At the r2SCAN+DMFT at 600 K with no U on the anions, paramagnetic, at long wavelengths level, GaVO<sub>3</sub> [R-3, No. 148] (double counting: following, bands: r2scan, kelvin: 600, wavelength: 633) shows a long-wave refractive index by DMFT of 2.63.